Simulation summary

When triclinic C₁₃H₁₂N₄O (P-1) is calculated with r²SCAN+rVV10, the cell volume is 559.8 Å³, the number of formula units Z is 2 and the volume per atom is 9.330 Å³.
We ran r2SCAN meta-GGA on monoclinic ordered RbLiCdSe₁.₅S₀.₅ (C2) and found that its cell volume (20 atoms) is 529.6 Å³.